Simulation summary

HSE06 gives ordered Mg₀.₅Zn₁.₅PbTe₃ (#25) (constrained to the MgCd₂Zn₃Te₆ lattice) a mean distance to the nearest neighbour of 2.685 Å and a mean distance from the Pb site to its 4 nearest neighbours of 3.019 Å. r2SCAN gives the (001) surface of rock-salt ScAs (Fm-3m) (10.8 Å film) a mean distance to the nearest neighbour of 2.696 Å, a distance between the film's outermost nuclei of 8.388 Å and a shortest distance between two atoms of 2.651 Å. PBEsol gives the Co₄Ir (001) surface (#139) (8.5 Å thick film) a mean distance to the nearest neighbour of 2.417 Å, a distance between the film's outermost nuclei of 6.808 Å and a shortest distance between two atoms of 2.381 Å. r2SCAN gives ordered Mg₀.₁₂₅Hg₀.₈₇₅S₀.₅Se₀.₅ (#156) (biaxially strained by +2.4% in the (112̄0) plane, cell otherwise fixed) a mean distance to the nearest neighbour of 2.632 Å, a shortest distance from Se to its first shell of neighbours of 2.646 Å and a longest distance from Se to its first shell of neighbours of 2.747 Å. r2SCAN gives ZnAg₂GeTe₄ (#82) ([100]–[001] shear strain: +2.4%) a mean distance to the nearest neighbour of 2.665 Å, a shortest distance from Zn to its first shell of neighbours of 2.637 Å and a longest distance from Zn to its first shell of neighbours of 2.655 Å. r2SCAN predicts that Al₄PtCo₃ (#47) (constrained to the Ru₃PtAl₄ lattice) has a mean distance to the nearest neighbour of 2.555 Å and a mean distance from the Co site to its first shell of neighbours of 2.717 Å. r2SCAN gives H₄PbNCl₃ (#146) ([11̄00]–[0001] shear strain: +3.38%) a mean distance to the nearest neighbour of 1.637 Å, a shortest distance from Cl to its first shell of neighbours of 2.250 Å and a longest distance from Cl to its first shell of neighbours of 2.268 Å. HSE06 gives ordered Al₀.₈In₀.₂P₀.₄Sb₀.₆ (#44) (+1.5% [001] uniaxial strain, lateral dimensions fixed) a mean distance to the nearest neighbour of 2.501 Å, a shortest distance from Al to its first shell of neighbours of 2.384 Å and a longest distance from Al to its first shell of neighbours of 2.686 Å. r2SCAN gives the (010) surface of Ir2S3 (Pbcn) (6.0 Å film) a mean distance to the nearest neighbour of 2.292 Å, a distance between the film's outermost nuclei of 5.376 Å and a shortest distance between two atoms of 2.252 Å. HSE06 gives ordered AlP₀.₂₅As₀.₂₅Sb₀.₅ (#160) ([11̄00]–[112̄0] shear strain: +3.6%) a mean distance to the nearest neighbour of 2.489 Å, a shortest distance from Sb to its first shell of neighbours of 2.588 Å and a longest distance from Sb to its first shell of neighbours of 2.659 Å. PBEsol gives the VNbLi₂Se₄ (112̄0) surface (#187) (3.4 Å thick film) a mean distance to the nearest neighbour of 2.488 Å, a distance between the film's outermost nuclei of 2.245 Å and a shortest distance between two atoms of 2.419 Å. r2SCAN gives In₉Cu₃SrBa₂ (#42) (constrained to the Ba₂SrAu₃In₉ lattice) a mean distance to the nearest neighbour of 2.898 Å and a mean distance from the Cu site to its 5 nearest neighbours of 2.741 Å. r2SCAN predicts that the Sn₆AuNi (100) surface (#12) (9.4 Å thick film) has a mean distance to the nearest neighbour of 2.631 Å, a distance between the film's outermost nuclei of 8.451 Å and a shortest distance between two atoms of 2.450 Å. rVV10 gives an atomically thin sheet of PuI₃ (#63) (thickness 1 layer) a mean distance to the nearest neighbour of 3.200 Å, a height between the outermost atoms of 4.992 Å, a lattice constant a of 4.243 Å and a lattice constant b of 10.04 Å. r2SCAN predicts that the Ni₂Co₅ (001) surface (#12) (10.8 Å thick film) has a mean distance to the nearest neighbour of 2.388 Å, a distance between the film's outermost nuclei of 9.793 Å and a shortest distance between two atoms of 2.303 Å. r2SCAN gives the Ni₂La₂Ca (100) surface (#65) (6.2 Å thick film) a mean distance to the nearest neighbour of 2.789 Å, a distance between the film's outermost nuclei of 5.218 Å and a shortest distance between two atoms of 2.547 Å. r2SCAN gives α-PbO2-type GeO₂ (#60) ([010]–[100] shear strain: +1.5%) a mean distance to the nearest neighbour of 1.864 Å, a shortest distance from O to its first shell of neighbours of 1.861 Å and a longest distance from O to its first shell of neighbours of 1.951 Å. r²SCAN+D3(BJ) predicts that Bi2Te3-type In₂Te₃ ([11̄00]–[112̄0] shear strain: +4.5%) has a mean distance to the nearest neighbour of 2.904 Å, a shortest distance from Te to its first shell of neighbours of 2.858 Å and a longest distance from Te to its first shell of neighbours of 3.210 Å. HSE06 predicts that the ordered Hg₀.₅Zn₀.₅S (010) surface (#33) (4.0 Å thick film) has a mean distance to the nearest neighbour of 2.311 Å, a distance between the film's outermost nuclei of 2.506 Å and a shortest distance between two atoms of 2.259 Å. r2SCAN predicts that the CuCo₂Sc₄ (0001) surface (#166) (14.1 Å thick film) has a mean distance to the nearest neighbour of 2.656 Å, a distance between the film's outermost nuclei of 12.57 Å and a shortest distance between two atoms of 2.634 Å. r2SCAN gives Pt₃HfB (#221) (constrained to the HfRh₃B lattice) a mean distance to the nearest neighbour of 2.218 Å and a mean distance from the Pt site to its 2 nearest neighbours of 2.048 Å. PBEsol gives La4AsSe7 (P-4m2) (on the lattice of La4AsTe7) a mean distance to the nearest neighbour of 3.185 Å and a mean distance from the Se site to its first shell of neighbours of 3.236 Å. HSE06 gives the (10-10) surface of KRhSe2 (P-3m1) (6.6 Å film) a mean distance to the nearest neighbour of 2.610 Å, a distance between the film's outermost nuclei of 5.209 Å and a shortest distance between two atoms of 2.402 Å. PBEsol gives SnCd₄SSe₄ (#160) (constrained to the Pb₄SnSSe₄ lattice) a mean distance to the nearest neighbour of 2.687 Å and a mean distance from the Cd site to its 6 nearest neighbours of 3.052 Å.